Simulation summary

* Cr2O3 in R-3c: r²SCAN+U magnetic moment 0.00 μB per formula unit
* C15 NpNi2: r²SCAN magnetic moment 0.00 μB per formula unit